Within PBEsol, CaZnSi in I4_1md, #109 is found to have a unit cell volume of 246.3 Å³ and a number of formula units Z of 4.

Within r2SCAN, Fe5Pd in P4/mmm, #123 is found to have a unit cell volume of 74.82 Å³ and a number of formula units Z of 1.

ordered Ba0.5Sr0.5ZrO3 in Amm2, #38 was studied in PBEsol, where its unit cell volume (20 atoms) equals 287.8 Å³.

Within PET-OMat-S (machine-learned potential), MnFe2Pd3 in P2/m, #10 is found to have a unit cell volume (Z = 1) of 85.21 Å³ and a volume per atom of 14.20 Å³.